Computed values

## BaFe2O4 (Cmc21)
DFT-r2SCAN results
unit-cell volume: 861.8 Å³
number of formula units Z: 8